DFT results

With r²SCAN, we obtain for LiSrIr [Pnma] a unit cell volume of 246.5 Å³ and a number of formula units Z of 4.
Calculations on In$_6$GaSbAs$_6$ [R3m] with r²SCAN yield a cell volume (hexagonal axes) of 1199 Å³ and a number of formula units Z of 3.
Calculations on ScTi3Ag4 [I4mm] with r²SCAN yield a unit cell volume (16 atoms) of 281.4 Å³.
With HSE06, we obtain for La$_6$BiSe$_8$ [Fm$\bar{3}$m] a volume of the conventional unit cell (Z = 4) of 1788 Å³ and a volume per atom of 29.80 Å³.
Calculations on Y$_2$FeZnC [P4/mmm] with HSEsol yield a unit cell volume (Z = 1) of 86.38 Å³.
Calculations on SrMg$_2$Cd$_2$ [I4/mmm] with r²SCAN yield a volume of the unit cell of 273.9 Å³, a number of atoms in the cell of 10 and a volume per atom of 27.39 Å³.
Calculations on In$_2$GaAl$_3$N$_6$ [Cm] with PET-MAD-S 1.6 (machine-learned potential) yield a cell volume V (24 atoms) of 291.3 Å³.
Calculations on SrCrO$_4$ [Imma] with CHGNet 0.3.0 (machine-learned potential) yield a unit cell volume (24 atoms) of 391.1 Å³.